DFT results

Calculations on monoclinic LaNbSe$_4$ in C2/c with M06 (remark: doubtful) yield a computed E$_g$ (direct) of 1.276 eV.
With r²SCAN, we obtain for MgRh6Al5 in Immm a shear elastic modulus of 118 GPa, an elastic modulus of 296 GPa, a Poisson coefficient of 0.25, a mass per unit volume of 8.04 g/cm^3, an inverse volume compressibility of 200 GPa and a universal anisotropy of 0.00.
Calculations on the point defect $\mathrm{In_{Hg}}$ (next to 2 Se and 2 Te) in monoclinic Cd$_2$Hg$_4$Se$_3$Te$_3$ in Cm (1 in 12) with BEEF-vdW yield a computed electronic gap between occupied and empty levels of 0.000 eV.
Calculations on trigonal Cs$_3$AcSb$_2$O$_6$ in P$\bar{3}$m1 with r2SCAN+rVV10 shifted to the HSE06 gap yield a long-wavelength limit of the optical refractive index n$_∞$ of 1.88, a high-frequency relative permittivity of 3.53, an index of refraction n for 589 nm light of 1.93, an optical birefringence (λ → ∞) of 0.060, a birefringence Δn at 589 nm of 0.075 and an Abbe number of 22.